Simulation summary

compound	space group	method	volume [A^3/atom]
MgZr₆Te₂	P6̄2m	r2SCAN meta-GGA	23
ZrTa₂C₂	R3̄m	r2SCAN meta-GGA	13